First-principles data

| Crystal | Symmetry | Theory | Result |
|---|---|---|---|
| CdPbBr₃ | P-3m1 | r2SCAN+rVV10 | cell volume (10 atoms) 336.2 Å³ |
| TlScF₆ | R-3 | r2SCAN meta-GGA | cell volume (hexagonal axes, Z = 3) 360.8 Å³ |
| BiIn | P6₃mc | r2SCAN+rVV10 | unit cell volume 151.4 Å³; number of formula units Z 2 |
| Th4Be3C5 | Pmm2 | vdW-DF3-opt2 | cell volume 186.4 Å³; number of formula units Z 1 |
| SnGe₇Si₂ | R3m | PET-OMat-S (machine-learned potential) | cell volume (hexagonal axes) 728.0 Å³; number of formula units Z 3 |
| MgHf2Ni2 | P4/mbm | GGA-PBEsol | unit cell volume (Z = 2) 163.8 Å³ |
| BiSi₂NbO₈ | I-4m2 | SevenNet-0 (machine-learned potential) | unit cell volume (24 atoms) 287.0 Å³; volume per atom 11.96 Å³ |
| VMn₂I₆ | Pnnm | r2SCAN+U+rVV10 | unit cell volume 600.5 Å³; number of atoms in the cell 18 |
| K5CuSb2 | R-3m | r2SCAN+D3(BJ) | unit-cell volume (hexagonal axes, 24 atoms) 831.2 Å³ |
| Mg2ZnO3 | Immm | GGA-PBEsol | unit cell volume 113.7 Å³; number of atoms in the cell 12 |
| Ni₅GeAs | P4/mmm | GGA-PBEsol | unit cell volume 82.63 Å³; number of atoms in the cell 7; volume per atom 11.80 Å³ |
| ZnAgPdPt | Pmmm | SCAN | cell volume V (Z = 1) 59.37 Å³ |